Simulation summary

Within r2SCAN+SOC, SrRhAl6 [P4/mmm] is found to have a unit cell volume of 157.8 Å³ and a number of formula units Z of 1.
Within r²SCAN, orthorhombic Cu2ZnAl3 [Cmcm] is found to have a unit cell volume (Z = 4) of 342.2 Å³.
orthorhombic ZrNb3C4 [Cmmm] was studied in r²SCAN, where its unit cell volume (16 atoms) equals 186.4 Å³.
Within WC, SrCdSn [P63mc] is found to have a unit cell volume of 166.7 Å³ and a number of formula units Z of 2.
Within r2SCAN+rVV10, trigonal KNa5Bi2 [P3m1] is found to have a unit cell volume (8 atoms) of 260.1 Å³ and a volume per atom of 32.51 Å³.
rhombohedral AlLuO3 [R-3c] was studied in SevenNet-l3i5+D3(BJ) (machine-learned potential), where its unit cell volume (hexagonal axes) equals 375.5 Å³ and its number of formula units Z equals 6.
Within r²SCAN, FrNa2Ag3Sb2 [R-3m] (remark: doubtful: it relaxed to a cell whose proportions differ from the given one's by over 8%) is found to have a unit cell volume (hexagonal axes) of 765.9 Å³ and a number of formula units Z of 3.
Within MACE-MPA-0+D3(BJ) (machine-learned potential), orthorhombic TaNbSb2 [Imm2] is found to have a unit cell volume of 166.7 Å³, a number of atoms in the cell of 8 and a volume per atom of 20.84 Å³.
Within HSE, orthorhombic Ti3Au [Cmcm] is found to have a unit cell volume (Z = 4) of 269.6 Å³.
tetragonal ZrTiAg2Si4 [P4mm] was studied in BLYP, where its unit cell volume equals 139.5 Å³ and its number of atoms in the cell equals 8.
Within r2SCAN+rVV10, monoclinic CsGeH3 [P2_1/m] is found to have a unit cell volume of 208.4 Å³, a number of atoms in the cell of 10 and a volume per atom of 20.84 Å³.
Within TPSSh, trigonal RbLiCdS2 [P3m1] is found to have a unit cell volume of 124.5 Å³ and a number of atoms in the cell of 5.
trigonal Cd2Hg2SeTe3 [P3m1] was studied in PET-OMat-S (machine-learned potential), where its unit cell volume equals 281.0 Å³, its number of atoms in the cell equals 8 and its volume per atom equals 35.12 Å³.
orthorhombic Mg3ZnSe3Te [Pmm2] was studied in GGA-PBEsol, where its unit cell volume (8 atoms) equals 213.8 Å³ and its volume per atom equals 26.72 Å³.
monoclinic lanthanum diarsenide [Cc] was studied in r2SCAN+rVV10, where its unit cell volume equals 1208 Å³, its number of atoms in the cell equals 48 and its volume per atom equals 25.17 Å³.
Within PET-OMAD-S (machine-learned potential), GaAlP2 [F-43m] is found to have a unit cell volume of 1299 Å³ and a number of atoms in the cell of 64.